DFT results

Task: estimate the DFT (r2SCAN) result for Fe2CoCuN [P4/mmm, #123].
Answer: magnetic moment per atom 1.40 μ_B/atom

Task: estimate the DFT (r2SCAN) result for La6Ge2Bi [Immm, #71].
Answer: magnetisation μ0M 0.12 T and spin polarisation at the Fermi level 33 %

Q: What does DFT (r2SCAN) give for SrPd12Si6 [R-3m, #166]?
A: The electron occupation of the 4d subshell per palladium atom is 9.3, the band center ε_4d − EF of occupied Pd states is -3.83 eV, the electron occupation of the 3p subshell per silicon atom is 2.8 and the band center ε_3p − EF of occupied Si states is -4.43 eV.

Q: What does r2SCAN+U give for beryllium tungstate [I41/amd, #141]?
A: The average volume per atom is 9.0 Å^3/atom.

Task: estimate the DFT (r2SCAN) result for Y5TeS4 [C2/m, #12].
Answer: CIELAB lightness L* 79, CIELAB a* 1, b* 36 and C* value in CIELAB color space 36

Task: estimate the hybrid DFT (HSE06) result for aluminum(III) oxide [R3m, #160] (ε_biax = +3% in the (0001) plane, all other strains zero).
Answer: calculated smallest valence-to-conduction band gap at the same k-point 5.386 eV
When unstrained Al2O3 (α, R-3c) is measured, the band gap is 8.8 eV (direct).

Task: estimate the DFT (r2SCAN) result for LaMg2AuGa [I4mm, #107].
Answer: density of states at the Fermi level with spin-orbit coupling 0.60 per eV per atom

Task: estimate the r2SCAN+U result for K3UNb2O9 [P-3m1, #164].
Answer: spacing between the uppermost valence band and the next one of like spin 0.86 eV and energy spacing ΔE between the α- and β-spin valence-band tops 0.91 eV